Within r2SCAN+rVV10, monoclinic RhTeAt (C2/m) is found to have a layer electron affinity of 4.18 eV, a layer thickness between outermost nuclei of 3.28 Å, a layer strain when freed of -0.7 %, a layer spacing in the crystal of 6.30 Å and a shortest contact between layers of 3.98 Å.

monoclinic SbS₂ (C2/m) was studied in r2SCAN+rVV10, where its layer electron affinity equals 3.36 eV, its layer thickness between outermost nuclei equals 2.41 Å, its layer spacing in the crystal equals 5.20 Å and its shortest contact between layers equals 3.42 Å.

rhombohedral HfNBr (R-3m) was studied in r2SCAN+rVV10, where its layer electron affinity equals 4.22 eV, its layer thickness between outermost nuclei equals 6.53 Å, its layer strain when freed equals 0.0 %, its layer spacing in the crystal equals 9.78 Å and its shortest contact between layers equals 3.86 Å.

Within r2SCAN+rVV10, orthorhombic PuI₂Br (Immm) is found to have a layer electron affinity of 5.15 eV, a layer net moment of 5 μB per formula unit, a layer thickness between outermost nuclei of 4.33 Å, a layer spacing in the crystal of 6.46 Å and a shortest contact between layers of 4.23 Å.

Within r2SCAN+rVV10, monoclinic PdGeSe₄ (P2/m) is found to have a layer electron affinity of 5.25 eV, a layer thickness between outermost nuclei of 2.90 Å, a layer spacing in the crystal of 5.96 Å and a shortest contact between layers of 3.70 Å.

Al2Te3 (P21/c) was studied in r2SCAN+rVV10, where its layer electron affinity equals 3.00 eV, its layer thickness between outermost nuclei equals 4.33 Å, its layer spacing in the crystal equals 7.16 Å and its shortest contact between layers equals 4.10 Å.